Computed values

With HSE06, we obtain for HfSiO4 (hafnium silicate) [Cmmm] a d_max from Hf to its first coordination shell of 2.089 Å.

Calculations on HfMoSn2S8 [C2/m] (at 2 GPa) with r2SCAN yield a d_max from Hf to its first coordination shell of 2.545 Å and a volume change of -4.477 %.